Computed values

crystal  symmetry  functional  remark  result
Cd2SnTl2Te4  C2/m, no. 12  HISS+SOC  -  volume of the unit cell 606.4 Å³; number of formula units Z 2
Rh2OS2  C2/c, no. 15  r2SCAN+rVV10  -  conventional cell volume (20 atoms) 281.0 Å³
CoVS4  Cmmm  PW91  -  cell volume V (Z = 2) 197.4 Å³
YLaMg4  F-43m, no. 216  PET-OMAD-S (machine-learned potential)  -  cell volume V 631.9 Å³; number of formula units Z 4
RuIr  P4/mmm  r2SCAN+rVV10  -  conventional cell volume 27.66 Å³; number of formula units Z 1
NbHf2CN2  Imm2, no. 44  PET-OMAD-S (machine-learned potential)  -  conventional cell volume (Z = 2) 136.1 Å³
CoCuLa2O6  R-3, no. 148  r2SCAN+rVV10  -  unit cell volume (hexagonal axes) 337.8 Å³; number of atoms in the cell 30
CSi3  P3m1, no. 156  PET-OMAD-S (machine-learned potential)  -  unit cell volume (4 atoms) 57.98 Å³
AgAuCaMg  F-43m, no. 216  MS0  -  conventional cell volume (Z = 4) 336.2 Å³
Al4PtCo3  R3, no. 146  r2SCAN+rVV10  -  cell volume V (hexagonal axes, Z = 3) 302.9 Å³
VCsF3  Pm-3m, no. 221  DFT (PBEsol)  -  unit-cell volume (Z = 1) 75.81 Å³; volume per atom 15.16 Å³
Cu3AgO4  Pmmm, no. 47  r2SCAN meta-GGA  -  volume of the unit cell (8 atoms) 94.80 Å³
FePb3N3  P6_3/m, no. 176  DFT-LDA  -  unit cell volume 250.4 Å³; number of formula units Z 2; volume per atom 17.89 Å³
Ir3Mn  P4/mmm, no. 123  r2SCAN meta-GGA  not the ground state  volume of the unit cell 55.70 Å³; number of atoms in the cell 4; volume per atom 13.93 Å³
In3Co2Nb3  P-62m, no. 189  HSE06 hybrid DFT  -  unit cell volume 138.3 Å³; number of formula units Z 1
Na7K2Sb3  I4/mmm, no. 139  HSEsol  -  unit cell volume (24 atoms) 654.5 Å³
indium phosphate (InPO4)  I-4, no. 82  DFT (PBE)  -  unit cell volume 217.4 Å³; number of formula units Z 2
Mg3CdZnSeTe4  Cm  r2SCAN meta-GGA  -  unit-cell volume 629.6 Å³; number of formula units Z 2
yttrium monochloride (YCl)  R-3m, no. 166  HSE03  -  unit cell volume (hexagonal axes) 373.5 Å³; number of formula units Z 6
K5PS4Cl2  Amm2, no. 38  DFT (PBEsol)  -  cell volume V 719.5 Å³; number of formula units Z 2
LaScTe3  Pnma  HSE06 hybrid DFT  -  unit-cell volume 604.2 Å³; number of formula units Z 4; volume per atom 30.21 Å³
NaC  Immm  DFT-LDA  -  volume of the conventional unit cell (Z = 4) 131.5 Å³
barium tungstate (BaWO4)  I4_1/amd, no. 141  SevenNet-0 (machine-learned potential)  -  volume of the conventional unit cell 482.9 Å³; number of atoms in the cell 24; volume per atom 20.12 Å³
half-Heusler FeVSb  -  AM05  -  volume of the unit cell 186.4 Å³; number of atoms in the cell 12
Cd6SSe2Te3  P3m1, no. 156  r2SCAN meta-GGA  -  unit cell volume (12 atoms) 376.3 Å³
In6Mg2Sr  Immm, no. 71  r2SCAN meta-GGA  -  cell volume (18 atoms) 495.9 Å³
C13H9CdNO4  C2/c, no. 15  r2SCAN+rVV10  -  unit cell volume 1214 Å³; number of formula units Z 4
Sn3CdSe4  P4/mmm, no. 123  AM05  -  volume of the unit cell (Z = 1) 203.9 Å³
Ga2InB3As6  P3m1, no. 156  AM05  -  cell volume V (Z = 1) 229.5 Å³; volume per atom 19.12 Å³
beta-calcium chromite  -  r2SCAN meta-GGA  -  unit cell volume (28 atoms) 285.6 Å³; volume per atom 10.20 Å³
Ni2SbTe  P-6m2, no. 187  r2SCAN meta-GGA  -  volume of the conventional unit cell (Z = 1) 70.84 Å³
ZnAg2Sr2  C2/m, no. 12  HSE06 hybrid DFT  -  cell volume (10 atoms) 281.6 Å³